compound, space group, theory, remark, result
Cs3CuO2, P21/m, DFT (r2SCAN), -, unit cell volume 336.7 Å³; number of formula units Z 2; volume per atom 28.06 Å³
Ta3VMo2, P4/mmm, optB88-vdW, -, volume of the unit cell (Z = 1) 98.85 Å³
ordered CsHgBrI0.5Cl1.5, Pm, DFT (r2SCAN), -, unit cell volume (10 atoms) 403.7 Å³
WAl2, Fm-3m, EAM (force field), -, unit cell volume 263.9 Å³; number of formula units Z 4
CdRhNiPb, F-43m, r²SCAN-L, -, cell volume V (Z = 4) 273.9 Å³
NaAgPbCdCl6, R3, DFT (r2SCAN), -, "unit cell volume (hexagonal axes, 30 atoms) 789.1 Å³; volume per atom 26.30 Å³"
L21 Au2HfIn, -, DFT (r2SCAN), -, conventional cell volume (16 atoms) 305.6 Å³
KTlO, C2/m, PET-OMat-S (machine-learned potential), -, cell volume V (Z = 4) 299.1 Å³
iron platinum, Pm-3m, DFT-PBEsol, not the ground state, cell volume (Z = 1) 27.29 Å³
BaSrZrTiO6, F-43m, DFT-PBEsol, -, cell volume 529.3 Å³; number of atoms in the cell 40
SrAu4Sb2, R-3m, PET-MAD-S 1.6 (machine-learned potential), -, "volume of the unit cell (hexagonal axes, Z = 3) 498.2 Å³"
Hf2O(AsO4)2, C2/m, DFT (r2SCAN), -, cell volume 729.0 Å³; number of formula units Z 4
InMn2Rh3, P4/mmm, PET-OMat-S (machine-learned potential), -, cell volume V (Z = 1) 90.04 Å³; volume per atom 15.01 Å³
In2Ga2Se3Te, P3m1, SevenNet-0+D3(BJ) (machine-learned potential), -, cell volume 227.2 Å³; number of formula units Z 1; volume per atom 28.39 Å³
Li12HgCd5S12, Cmm2, r²SCAN+rVV10, -, volume of the conventional unit cell 1153 Å³; number of atoms in the cell 60; volume per atom 19.22 Å³
PtCuPS2, Cmc21, optB88-vdW, -, unit cell volume (20 atoms) 346.1 Å³
Sr2Ca2Sb2S, I4/mmm, DFT-PBEsol, -, unit cell volume (Z = 2) 447.2 Å³
Sr2MgZn, P4/mmm, PET-OMat-S (machine-learned potential), -, unit cell volume (4 atoms) 132.6 Å³
Cd3Hg2S3Se2, R3m, DFT (r2SCAN), -, volume of the unit cell (hexagonal axes) 809.9 Å³; number of formula units Z 3; volume per atom 27.00 Å³
SrPtGe2Si, I4mm, DFT-PBEsol, -, unit cell volume 194.9 Å³; number of formula units Z 2; volume per atom 19.49 Å³
ordered Ti3Ni2In0.5Ga0.5, I4/mmm, SOGGA11, -, unit-cell volume 379.8 Å³; number of atoms in the cell 24
PtNiSi2, Pm, DFT (r2SCAN), -, unit-cell volume 216.3 Å³; number of formula units Z 4
TaIr, Cmcm, OFR2, -, unit cell volume 129.9 Å³; number of atoms in the cell 8
NiPtS2, Pmna, r²SCANh, -, conventional cell volume (8 atoms) 136.9 Å³
CeTeF, P4/nmm, vdW-DF2, -, unit cell volume 150.9 Å³; number of formula units Z 2; volume per atom 25.15 Å³
EuMg6In2, P4/mmm, PET-OMat-S (machine-learned potential), -, unit cell volume (9 atoms) 230.6 Å³
magnesium molybdate, P21/m, r²SCAN+U, -, unit cell volume (Z = 12) 946.8 Å³
Ca3Sc2HfO9, P-3m1, DFT (r2SCAN), -, volume of the conventional unit cell 204.0 Å³; number of formula units Z 1; volume per atom 13.60 Å³
Fe8O9(OH)6, C2, r²SCAN+U+rVV10, -, unit-cell volume (58 atoms) 523.2 Å³
Ni3Ti2S2, R-3m, PET-OMat-S (machine-learned potential), -, conventional cell volume (hexagonal axes) 284.5 Å³; number of formula units Z 3
manganese hexafluorozirconate, P42/m, r²SCAN+U, -, unit-cell volume 189.1 Å³; number of formula units Z 2; volume per atom 11.82 Å³
Cu16Zn8ZrSi7S32, Cm, r²SCANh, -, volume of the conventional unit cell 2332 Å³; number of formula units Z 2